Simulation summary

Calculations on Al3AuY4 (#123) with DFT (PBEsol) yield a mean density of states in a window of roughly ±0.4 eV centred on EF of 0.596 states/eV per atom.
With HSE06 hybrid DFT, we obtain for N_i^0 in CuPd3Pt2 (#123) (54-atom supercell) a mean density of states in a window of roughly ±0.4 eV centred on EF of 0.798 states/eV per atom.
Calculations on Zn12Cr (#204) with HSE06 hybrid DFT (remark: not the ground state) yield a mean density of states in a window of roughly ±0.4 eV centred on EF of 0.287 states/eV per atom, a spin polarization near the Fermi level of 2.19 % and a maximum local spin moment of 3.767 μB.
Calculations on Ni16RhIrTa4 (#2) with DFT (PBEsol) (remark: doubtful: the average over energy may be far from the value at the Fermi level itself, and can even change the other way) yield a mean density of states in a window of roughly ±0.4 eV centred on EF of 1.021 states/eV per atom.
With r2SCAN meta-GGA, we obtain for HfMoTiO9 (#99) a mean density of states in a window of roughly ±0.4 eV centred on EF of 0.381 states/eV per atom, a spin polarization near the Fermi level of -90.68 % and a maximum local spin moment of 0.841 μB.
With rev-vdW-DF2, we obtain for V_La^0 in ZnLa2Ca (#123) (32-atom supercell) a mean density of states in a window of roughly ±0.4 eV centred on EF of 1.175 states/eV per atom.
With r2SCAN meta-GGA, we obtain for Al2Tl4MgCa2 (#1) a mean density of states in a window of roughly ±0.4 eV centred on EF of 0.365 states/eV per atom.
Calculations on MoNb2TaS8 (#8) with r2SCAN+rVV10+SOC yield a mean density of states in a window of roughly ±0.4 eV centred on EF of 0.531 states/eV per atom.